When W2LaTlO8 (#12) is calculated with r2SCAN, the average volume per atom is 15 Å³ per atom.
We ran HSE06 on PbCdF6 (#148) (+3% (0001) biaxial strain) (remark: doubtful: it relaxed to a cell whose proportions differ from the given one's by over 8%) and found that its average volume per atom is 19 Å³ per atom.
We ran r²SCAN + spin-orbit coupling on CdLiNaF4 (#74) and found that its spin splitting of the valence band is 0.00 meV, its linear spin-splitting coefficient for holes is 0.00 eV Å, its SOC-induced conduction-band spin splitting is 0.00 meV and its spin-splitting parameter α of the conduction band is 0.00 eV Å.
When AlCo2Ta2Sb (#122) is calculated with r2SCAN, the energy above hull (E_hull) is 51 meV per atom, the cohesive energy is 5.60 eV atom⁻¹, the density is 10.61 g/cm3 and the DFT+SOC formation energy is -0.346 eV atom⁻¹.
When ScY2N3 (#164) is calculated with r2SCAN, the average Bader charge of Y is 1.95 e, the average Bader charge of Sc is 1.90 e and the average Bader charge of N is -1.94 e.
When C24H22Cl2CoN6O2 (P-1) is calculated with HSE06, the calculated smallest direct band-gap energy Eg,dir is 3.82 eV.
When NbCoBaO5 (#15) is calculated with r²SCAN+U, the Vzz(Ba) is 17.6 ×10²¹ V/m², the EFG asymmetry parameter η at the Ba site is 0.06, the absolute value of eQV_zz/h at the barium nucleus is 100 MHz, the Ba NQR frequency ν_NQR (highest line) is 50.3 MHz, the Vzz(Co) is -14.4 ×10²¹ V/m² and the EFG asymmetry parameter η at the Co site is 0.62.
When beta-Ta3Ge (T/K = 300) is calculated with r2SCAN, the median heat-carrier MFP is 56 nm, the median vg (heat carriers) is 2.2 km s⁻¹ and the thermal-conductivity-weighted median phonon lifetime is 26 ps.
When electron transport in tetragonal WMgSr2O6 is calculated with HSE06 + spin-orbit coupling, the maximum power factor divided by relaxation time at 300 K is 25 ×10¹⁰ W/(m K² s), the maximum power factor divided by relaxation time at 600 K is 49 ×10¹⁰ W/(m K² s) and the maximum power factor divided by relaxation time at 900 K is 58 ×10¹⁰ W/(m K² s).
When Cr4OF11 (#1) is calculated with r²SCAN+U, the C24 is 13.0 GPa, the C25 is -1.1 GPa, the C26 is -5.2 GPa, the C34 is 19.0 GPa, the C35 is -1.0 GPa and the C36 is 1.1 GPa.
We ran r²SCAN+rVV10 on Ga2Te2S (Cc) (at 300 K) and found that its a-axis κph within one 100 nm crystallite is 2.2 W/(m·K), its single-grain lattice thermal conductivity κl (b axis, 100 nm grain) is 2.1 W/(m·K) and its c-axis lattice thermal conductivity of a single 100 nm grain is 2.7 W/(m·K).
We ran r²SCAN+rVV10 on ML WSSe (S side down) supported on Ag(110) and found that its rigid work of separation is 0.731 J/m^2, its interfacial separation d_int is 2.52 Å and its contact work function is 4.12 eV.
We ran r2SCAN on CrCoAl (I4mm) and found that its density of states within about 0.2 eV of the Fermi energy is 0.956 states/eV per atom, its ⟨vF⟩ is 1.544 10⁵ m/s, its Voigt–Reuss–Hill shear modulus is 120.6 GPa, its Hill-averaged Young's modulus is 304.0 GPa, its C11 is 395.4 GPa and its C12 is 87.88 GPa.
We ran r2SCAN on Y4SeO2 (#166) (-0.5% (11-20) biaxial strain) and found that its density of states within about 0.2 eV of the Fermi energy is 0.431 states/eV per atom, its strain energy per atom is 0.582 meV per atom and its average in-plane stress (tensile positive) is -0.958 GPa.
We ran r2SCAN on AlGaNi2Ti2Li2 (#115) and found that its Vzz(Al) is -0.105 ×10²¹ V/m², its EFG asymmetry parameter η at the Al site is 0.00, its absolute value of eQV_zz/h at the aluminum nucleus is 0.371 MHz and its Al NQR frequency ν_NQR (highest line) is 0.111 MHz.
We ran HSE06+D3 on YbSr3Cl8 (#221) (non-spin-polarized) and found that its heat of formation is -2.8 eV atom⁻¹.
When CdS (#186) is calculated with GLLB-SC, the calculated lowest direct band-gap energy E_dir is 2.392 eV. Experimentally, CdS (sphalerite, F-43m) has a band gap of 2.42 eV (298 K).
We ran r2SCAN on HgLi3 (#225) and found that its superconducting gap parameter Δ is 0.41 meV, its superconducting gap spread is 31 %, its λL is 39 nm, its ξ is 240 nm, its Sommerfeld constant γ including the electron-phonon factor (1 + λ) is 6.7 mJ/(K² mol of formula units) and its Fermi-level density of states g(EF) summed over spin is 0.39 per eV per atom.
When PuLi8O6 (#148) is calculated with r2SCAN (remark: without LO-TO splitting), the top zone-centre optical mode is 649 cm^-1.
When hexagonal LaCl3 (P63/m) (at 300 K) is calculated with r²SCAN+rVV10, the a-axis κph within one 100 nm crystallite is 1.6 W/(m·K), the single-grain lattice thermal conductivity κl (b axis, 100 nm grain) is 1.6 W/(m·K) and the c-axis lattice thermal conductivity of a single 100 nm grain is 2.8 W/(m·K).
We ran r2SCAN on Cr3NiS6 (#148) and found that its average Bader charge of Ni is 0.84 e, its average Bader charge of Cr is 1.40 e and its average Bader charge of S is -0.84 e.
When Al8Tc9Ge10 (#107) (temperature: 1600) is calculated with PET-MAD, by classical dynamics at 300 K, the linear thermal expansion coefficient at 300 K from molecular dynamics with a universal interatomic potential is 9.2 10⁻⁶/K.
We ran r2SCAN on CoMn3W2 (#166) and found that its ħω_p is 3.29 eV, its rms band velocity at the Fermi level is 2.55 ×10⁵ m/s, its resistivity–mean free path product (ρλ) is 12.8 ×10⁻¹⁶ Ω m², its minimum plasma frequency is 3.12 eV, its highest plasma frequency ωp in any direction is 3.61 eV and its ρλ product along the best axis is 11.0 ×10⁻¹⁶ Ω m².
We ran r²SCAN+rVV10 on ZnLuFrTe3 (#63) and found that its energy above hull (E_hull) is 0.0 meV per atom, its density is 6.61 g/cm3 and its DFT+SOC formation energy is -1.226 eV atom⁻¹.
When AuAlBr5 (C2/c) is calculated with r²SCAN+rVV10, the L* is 38, the color coordinate a* is 13, the colour coordinate b* is -3 and the CIE 1976 a,b chroma is 14.
When Cu3Sr2O4Cl2 (#139) (T/K = 600) is calculated with r2SCAN, the frequency at which the normalised accumulated lattice thermal conductivity for 100 nm crystallites reaches 50% is 71 cm^-1 and the frequency at which the normalised accumulated lattice thermal conductivity for 100 nm crystallites reaches 90% is 308 cm^-1.
When Sc on Mg's site in Mg2BrCl3 (R-3m) (site 9e at 0.5 0 0) is calculated with r²SCAN+rVV10 with HSE06 band edges, the no-phonon line energy for hole trapping by the defect in charge state 0 is 4.28 eV, the mean phonon energy Eph for capture of a hole by the 0 charge state is 31 meV and the peak emission energy Eem for hole capture at charge 0 (if radiative) is 3.48 eV.
We ran r²SCAN+rVV10 with HSE06 band edges on Te vacancy in MgZnTe2 (I-42d) (remark: further charges may be stable) and found that its transition level ε(2+/0) measured from the VBM is 1.30 eV, its transition level ε(2+/0) measured down from the CBM is 1.49 eV, its transition level ε(0/1-) measured from the VBM is 2.01 eV, its transition level ε(0/1-) measured down from the CBM is 0.78 eV, its transition level ε(1-/2-) measured from the VBM is 2.08 eV and its transition level ε(1-/2-) measured down from the CBM is 0.71 eV.
When AgMg6La2 (#12) is calculated with r2SCAN, the 450 nm reflectance is 52 %, the 550 nm reflectance is 63 %, the 633 nm reflectance is 65 % and the 650 nm reflectance is 64 %.
We ran r2SCAN on MgLaSr2 (#99) and found that its product of resistivity and electron mean free path along the least favourable axis is 164 ×10⁻¹⁶ Ω m² and its current spin polarization is -16 %.
When the (110) surface plane of HfCu2I6 (#14) is calculated with r²SCAN+rVV10, the surface formation energy is 0.2 J/m^2.
We ran r2SCAN on AuIr4Nb5 (#123) and found that its average Bader charge of Nb is 1.17 e, its average Bader charge of Ir is -1.23 e and its average Bader charge of Au is -0.96 e.